## La2Cu3Ga (space group Fmmm), (001) surface, ending in CuGa over 2 Cu
r2SCAN results
work function: 4.03 eV